First-principles data

r²SCAN run on Nd2O2Se [P-3m1] finished: Fröhlich α (electrons) = 1.59, electron-polaron binding energy Eb = 80 meV, conduction-band polaron mass = 0.83 m0, valence-band Fröhlich constant = 2.01, hole polaron binding energy = 102 meV, polaron mass for holes = 1.4 m0
r²SCAN run on La3GaOS5 [Pnma] finished: Fröhlich α (electrons) = 1.51, electron-polaron binding energy Eb = 58 meV, conduction-band polaron mass = 0.71 m0, valence-band Fröhlich constant = 1.82, hole polaron binding energy = 70 meV, polaron mass for holes = 1.1 m0